DFT results

We ran r²SCAN on TiCuSi in Pnma and found that its worst-axis ρ0λ is 23.8 ×10⁻¹⁶ Ω m².

When tetragonal ScPt5Ge in P4/mmm, #123 is calculated with r²SCAN, the germanium 4p occupation number per atom is 2.9 and the occupied Ge 4p band center relative to the Fermi level is -4.67 eV.

When a dilute Sn solute in A15 Mo3Al in Pm-3n is calculated with r²SCAN (remark: it replaces Al; with a chemical potential of -1.03 eV for the replaced atom), the ΔH_sol (elemental solute reference) is 0.26 eV.

We ran r²SCAN on tetragonal TaNb2Mo5 in I4/mmm, #139 and found that its principal EFG component Vzz at the Ta site is -4.69 ×10²¹ V/m², its asymmetry parameter of the electric field gradient at Ta is 0.00, its Ta quadrupolar coupling constant CQ (absolute value) is 359 MHz, its highest-frequency Ta NQR line is 77.0 MHz, its principal EFG component Vzz at the Nb site is 0.69 ×10²¹ V/m² and its asymmetry parameter of the electric field gradient at Nb is 0.00.

We ran GGA-PBEsol on orthorhombic Hf2Zr2P3O in Cmmm, #65 and found that its average DOS within approximately ±0.4 eV of the Fermi level is 0.493 states/eV per atom and its ΔH_mix relative to Zr4P3O (Cmmm) and Hf4P3O (Cmmm) is -9.147 meV per atom.

When trigonal KPtIO6 in P312, #149 is calculated with r²SCAN, the ΔEf is -0.8 eV/atom.

We ran r²SCAN on rhombohedral PdAu6 in R-3m, #166 and found that its palladium 4d occupation number per atom is 9.5, its occupied Pd 4d band center relative to the Fermi level is -2.18 eV, its gold 5d occupation number per atom is 9.8 and its occupied Au 5d band center relative to the Fermi level is -4.20 eV.

We ran r²SCAN on the (01-12) rhombohedral Mo3Te4 surface in R-3, #148 (Te-terminated, with half a plane of Te and Mo beneath) and found that its E_surf is 0.4 J/m².

When tetragonal Sc2AlSi2 in P4/mbm, #127 (no spin) is calculated with r²SCAN+rVV10, the mean atomic volume is 17 Å³/atom.

We ran r²SCAN+rVV10 on cubic Mg3CdSe4 in P-43m, #215 and found that its calculated bandgap is 2.6 eV.

When CuFeIBr3 in P1 is calculated with HSE, the largest unsigned sphere-projected magnetic moment among iron sites is 3.88 μ_B, the largest unsigned sphere-projected magnetic moment among bromine sites is 0.12 μ_B and the largest unsigned sphere-projected magnetic moment among iodine sites is 0.12 μ_B.

When tetragonal SrSb4O6Br2 in I4/mmm, #139 is calculated with DFT-LDA (remark: doubtful: it includes the strain energy of another functional's geometry), the ΔEf is -1.7 eV/atom.

When tetragonal CrPd9In2 in P4/mmm, #123 is calculated with r²SCAN, the net spin moment is 0.0 μ_B/atom.

When Cs2Te4O9 in I-42d is calculated with HSE, the calculated bandgap is 3.8 eV.

We ran r²SCAN+rVV10 on Pnma Ni2Si(001) on P63/mmc NiAs(10-10) and found that its interface separation energy is 2.92 J/m², its shortest interatomic distance across the interface is 2.25 Å and its Φ(Ni2Si) − Φ(NiAs) is -0.548 eV.

When Hf2Ni5Cu2 in C2/m is calculated with r²SCAN, the ΔEf is -0.4 eV/atom.